Ge4 Nb3 Ti4 Zr1 [Amm2] by PET-OMat-S (machine-learned potential) → unit-cell volume 406.8 Å³, number of formula units Z 2, volume per atom 16.95 Å³